Computed values

When BaRuVO6 (No. 149) is calculated with r2SCAN meta-GGA, the electron effective mass m_n* (density of states) is 6.3 m0, the effective density of states in the conduction band at 300 K is 4e+20 cm^-3, the energy of the next same-spin conduction band above the lowest conduction band is 0.03 eV, the hole effective mass is 4.7 m0, the hole density-of-states effective mass is 13 m0 and the valence band effective density of states N_v at 300 K is 1.2e+21 cm^-3.
When Pb2SeTe (No. 25) (uniaxial [010] strain of +2.4%, laterally clamped) is calculated with DFT (PBEsol), the frequency of the lowest Γ-point optical mode (negative values denote imaginary frequencies) is -50.82 cm^-1.
We ran HSE06 hybrid DFT on CaCd2Zn2Te5 (No. 160) (+0.75% uniaxial deformation along [0001]) and found that its frequency of the lowest Γ-point optical mode (negative values denote imaginary frequencies) is 14.54 cm^-1.
When positive charge carriers (holes) in molybdenum sulfoselenide (No. 187) is calculated with r²SCAN + spin-orbit coupling (remark: The undoped crystal's own electrons and holes change the coefficient by 10 μV/K or more up to 10¹⁸ per cm³ at 600 K and up to 10¹⁹ at 900 K, and the second set's often at heavier doping and lower temperature too. Those values hang on the gap, and on giving electrons and holes the same relaxation time. r2SCAN usually makes a gap too narrow. HSE06 gives these bands a gap of 0.97 eV), the Seebeck coefficient at 900 K and a carrier concentration of 1e+19 cm⁻³ is 357 uV/K, the Seebeck coefficient at 900 K and a carrier concentration of 1e+20 cm⁻³ is 281 uV/K and the Seebeck coefficient at 900 K and a carrier concentration of 1e+21 cm⁻³ is 124 uV/K.
We ran HSE06 hybrid DFT on the (110) surface of CdBeTe2 (I-42d) (ending in Te over CdBe, from the bulk band edges) and found that its surface EA is 2.96 eV.
When Ba2PtF6 (No. 64) is calculated with r2SCAN meta-GGA, the theoretical smallest valence-to-conduction band separation at the same k-point is 3.03 eV and the theoretical band gap with SOC is 2.74 eV.
We ran r²SCAN+rVV10 shifted to the HSE06 gap on C13H19BO3 (No. 2) and found that its photon energy at which the direct absorption coefficient reaches 1 μm⁻¹ is 5.05 eV, its theoretical absorption onset energy minus bandgap is 0.04 eV, its photon energy at which the direct absorption coefficient reaches 10 μm⁻¹ is 5.07 eV, its direct absorption coefficient at 589 nm is 0.00 per μm and its theoretical maximum power conversion efficiency of a 0.5 μm thick solar cell from direct absorption is 0.0 %.
When Zr2Pd2Cu2InAl (No. 115) is calculated with r2SCAN meta-GGA, the Fermi-level density of states is 0.37 per eV per atom.
We ran EAM (force field) on Pd2Ni (No. 139) and found that its frequency of the lowest Γ-point optical mode (negative values denote imaginary frequencies) is 116.5 cm^-1.
When NiAuPd3Ga (P-6m2) is calculated with LAK (remark: doubtful: it includes the strain energy of another functional's geometry), the enthalpy of formation is -0.10 eV atom⁻¹.
We ran r2SCAN meta-GGA on SrMg3Si2 (No. 12) and found that its avg. on-site spring constant k of Sr is 54 N/m, its avg. on-site spring constant k of Mg is 73 N/m and its avg. on-site spring constant k of Si is 88 N/m.
We ran r²SCAN+rVV10 on La2RuSe (No. 99) and found that its perceptual lightness L* is 67, its CIELAB a* is 6, its yellowness (b*) is 11 and its C* value in CIELAB color space is 12.